Simulation summary

According to r2SCAN, KV<sub>2</sub>Br<sub>5</sub>Cl in Cm has a unit-cell volume of 549.4 Å³, a number of formula units Z of 2 and a volume per atom of 30.52 Å³.